| compound | symmetry | theory | result |
|---|---|---|---|
| AgMn₃F₈ | P-1, no. 2 | r2SCAN+U | volume of the unit cell (12 atoms) 149.0 Å³ |
| LaY₄P₅ | Immm, no. 71 | r2SCAN+SOC | unit cell volume (Z = 2) 479.0 Å³ |
| Hf₄Zr₂CP₅ | Cm, no. 8 | MACE-MPA-0 (machine-learned potential) | volume of the unit cell (Z = 2) 406.5 Å³; volume per atom 16.94 Å³ |
| Ca₂InSn | Amm2, no. 38 | DFT (r2SCAN) | conventional cell volume 246.0 Å³; number of atoms in the cell 8 |
| Cu₃In₂GaO₆ | C2/m, no. 12 | DFT (r2SCAN) | unit cell volume (24 atoms) 304.5 Å³ |
| Cd₂ZnS₃ | Imm2, no. 44 | DFT-PBEsol | unit-cell volume (Z = 2) 273.5 Å³ |
| CdZnSe₂ | P-4m2, no. 115 | Stillinger-Weber (force field) | conventional cell volume 100.4 Å³; number of formula units Z 1 |
| CeBr3 | P63/m | MACE-MPA-0 (machine-learned potential) | volume of the conventional unit cell 252.6 Å³; number of formula units Z 2; volume per atom 31.58 Å³ |
| TaW | Pm-3m, no. 221 | DFT-PBEsol | unit cell volume (2 atoms) 32.97 Å³ |
| In₂Mg | I4/mcm, no. 140 | DFT (r2SCAN) | unit-cell volume 299.3 Å³; number of atoms in the cell 12; volume per atom 24.94 Å³ |
| BaPdSi2 | R-3m | DFT-PBEsol | cell volume V (hexagonal axes, Z = 3) 262.5 Å³ |
| InBAsSb | R3m, no. 160 | DFT (r2SCAN) | unit-cell volume (hexagonal axes, Z = 3) 278.8 Å³ |
| Zr3MoC4 | Pm-3m | DFT (r2SCAN) | cell volume (8 atoms) 98.16 Å³; volume per atom 12.27 Å³ |
| CaY₂O₂ | I4/mmm, no. 139 | DFT-PBEsol | unit cell volume (10 atoms) 254.4 Å³ |
| alpha-Sn | Fd-3m | rev-vdW-DF2 | cell volume (8 atoms) 297.9 Å³; volume per atom 37.24 Å³ |
| α-SnO | - | DFT (LDA) | cell volume V 66.71 Å³; number of atoms in the cell 4 |